We ran MS-B86bl on Sc_Sb in rhombohedral elemental antimony (dopant: Sc, 6.25%) and found that its near-Fermi-level density of states (DOS, window half-width ≈ 0.4 eV) is 0.221 states/eV per atom. We ran DFT-HSE06 on V_Ni^× (next to 4 Al, 4 Cu and 4 Ni) in orthorhombic Al2CuNi3 (Cmmm) (cell size N_atoms = 36) and found that its near-Fermi-level density of states (DOS, window half-width ≈ 0.4 eV) is 0.296 states/eV per atom. When W_Sc in CrB-type scandium monosilicide (Cmcm) (1 in every 14 substituted) is calculated with HISS, the near-Fermi-level density of states (DOS, window half-width ≈ 0.4 eV) is 0.364 states/eV per atom. We ran TASK on tetragonal CoIrMgZr (P4/nmm) and found that its near-Fermi-level density of states (DOS, window half-width ≈ 0.4 eV) is 0.435 states/eV per atom, its spin polarization P close to the Fermi level is -30.60 % and its largest on-site spin moment is 1.396 Bohr magnetons. We ran DFT-PBEsol on orthorhombic CoLa12Pt11Sc6 (Amm2) and found that its near-Fermi-level density of states (DOS, window half-width ≈ 0.4 eV) is 1.004 states/eV per atom. We ran v2-sregTM on V_N^× (site 1 of 5) in trigonal As3In8N5 (P3m1) (cell size N_atoms = 48) and found that its near-Fermi-level density of states (DOS, window half-width ≈ 0.4 eV) is 0.148 states/eV per atom. When V_Pt^× (next to 6 Ag and 6 Pt) in monoclinic Ag5Pt7 (C2/m) (cell size N_atoms = 36) is calculated with AM05, the near-Fermi-level density of states (DOS, window half-width ≈ 0.4 eV) is 0.735 states/eV per atom. When NbVF6 (I4/mmm) (+1% uniaxial strain along [110], other dimensions held) is calculated with DFT (LDA), the near-Fermi-level density of states (DOS, window half-width ≈ 0.4 eV) is 0.558 states/eV per atom and the largest on-site spin moment is 2.224 Bohr magnetons. When Sn4SSe7 (P3m1) (on the lattice of Pt4SSe7) is calculated with r²SCAN+D3(BJ), the near-Fermi-level density of states (DOS, window half-width ≈ 0.4 eV) is 0.098 states/eV per atom. When hexagonal AsRh6Sn3Sr (P-6m2) is calculated with WC, the near-Fermi-level density of states (DOS, window half-width ≈ 0.4 eV) is 0.460 states/eV per atom. When V substituting for Ga in D03 Fe3Ga (Fm-3m) (1 in 8) is calculated with DFT-r2SCAN (remark: doubtful), the near-Fermi-level density of states (DOS, window half-width ≈ 0.4 eV) is 0.682 states/eV per atom, the spin polarization P close to the Fermi level is -49.31 %, the total spin moment ms of the cell is 59.29 Bohr magnetons and the largest on-site spin moment is 2.753 Bohr magnetons. We ran DFT (LDA) on monoclinic Al5Co6Ga3 (Pm) (42% unlike-species pairs, Pm ordering) and found that its near-Fermi-level density of states (DOS, window half-width ≈ 0.4 eV) is 0.702 states/eV per atom. We ran HSE06+D3(BJ) on Ta_Te^× in trigonal Se2TaTe2Zr (P-3m1) (cell size N_atoms = 24) and found that its near-Fermi-level density of states (DOS, window half-width ≈ 0.4 eV) is 0.348 states/eV per atom. When Zr_Hf in rhombohedral GaHf2Mn3 (R-3m) (1 in every 8 substituted) is calculated with r²SCAN+SOC, the near-Fermi-level density of states (DOS, window half-width ≈ 0.4 eV) is 0.938 states/eV per atom. When Pd_Cu in tetragonal copper monoxide (P42/mmc) (dopant: Pd, 5%) is calculated with optB88-vdW, the near-Fermi-level density of states (DOS, window half-width ≈ 0.4 eV) is 0.548 states/eV per atom. When orthorhombic Cr2MnMo3V6 (Cmmm) (-1.2% uniaxial strain parallel to [010]) is calculated with HSE12s+SOC, the near-Fermi-level density of states (DOS, window half-width ≈ 0.4 eV) is 0.596 states/eV per atom. When I_Se (site 6 of 7) in trigonal Hf3Se7Te3Zr2 (P3m1) (1 in every 21 substituted) is calculated with MS-B86bl, the near-Fermi-level density of states (DOS, window half-width ≈ 0.4 eV) is 0.244 states/eV per atom. When ScMn6Al2Ge4 (P-6m2) (spins alternating (0001) planes) is calculated with DFT-PBEsol, the near-Fermi-level density of states (DOS, window half-width ≈ 0.4 eV) is 1.024 states/eV per atom, the largest on-site spin moment is 1.465 Bohr magnetons and the ΔE vs. FM start is 41.38 meV per Mn atom. When triclinic C12H12I4CuN2 (P-1) is calculated with optB88-vdW (remark: doubtful: a missing or small moment may come from starting with too little spin, or none), the near-Fermi-level density of states (DOS, window half-width ≈ 0.4 eV) is 0.126 states/eV per atom. When Ag substituting for Cu in Y5CuTe4 (I4/m) (1 in 4) is calculated with DFT-HSE06, the near-Fermi-level density of states (DOS, window half-width ≈ 0.4 eV) is 0.426 states/eV per atom. When H_i^× in triclinic As2La6P3Se (P-1) (cell size N_atoms = 36) is calculated with DFT-PBEsol, the near-Fermi-level density of states (DOS, window half-width ≈ 0.4 eV) is 0.198 states/eV per atom. We ran DFT-r2SCAN on S_O in orthorhombic OPdSc3 (Cmcm) (1 in every 6 substituted) and found that its near-Fermi-level density of states (DOS, window half-width ≈ 0.4 eV) is 0.767 states/eV per atom. We ran DFT-r2SCAN on V_Mg^× (site 1 of 4) in trigonal Ba3Mg8Sr (P3m1) (cell size N_atoms = 36) and found that its near-Fermi-level density of states (DOS, window half-width ≈ 0.4 eV) is 0.776 states/eV per atom. We ran DFT-r2SCAN on Ni2GaSnAl (P2/m) (1 + 1 superlattice) and found that its near-Fermi-level density of states (DOS, window half-width ≈ 0.4 eV) is 0.235 states/eV per atom. We ran MS-PBEl on Ti substituting for Hf in HfNb2P (Cmcm) (1 in 6) and found that its near-Fermi-level density of states (DOS, window half-width ≈ 0.4 eV) is 0.514 states/eV per atom. When trigonal CrNV (P31m) (1/1 superlattice) is calculated with DFT (LDA), the near-Fermi-level density of states (DOS, window half-width ≈ 0.4 eV) is 0.872 states/eV per atom. When ReSn4 (I4/mmm) is calculated with optB86b-vdW, the near-Fermi-level density of states (DOS, window half-width ≈ 0.4 eV) is 0.520 states/eV per atom. When La2Pd4InSi3 (P-4m2) is calculated with DFT-PBEsol, the near-Fermi-level density of states (DOS, window half-width ≈ 0.4 eV) is 0.578 states/eV per atom. When rhombohedral Cu4Ni2Pt (R3m) is calculated with DFT-r2SCAN, the near-Fermi-level density of states (DOS, window half-width ≈ 0.4 eV) is 0.684 states/eV per atom and the largest on-site spin moment is 0.379 Bohr magnetons. We ran r²SCAN-L on TaRh3 (R-3m) and found that its near-Fermi-level density of states (DOS, window half-width ≈ 0.4 eV) is 0.673 states/eV per atom. When cubic Nb4Rh4SbSn3 (P-43m) (+1% equibiaxial strain in (111), other strain components zero) is calculated with DFT-HSE06, the near-Fermi-level density of states (DOS, window half-width ≈ 0.4 eV) is 0.744 states/eV per atom, the elastic strain energy is 4.760 meV atom⁻¹ and the mean in-plane stress (negative in compression) is 3.827 GPa. We ran DFT-PBEsol on tetragonal Al6Co4MoW (I4/mmm) and found that its near-Fermi-level density of states (DOS, window half-width ≈ 0.4 eV) is 0.559 states/eV per atom, its largest on-site spin moment is 0.000 Bohr magnetons and its spin polarization P close to the Fermi level is 7.12 %.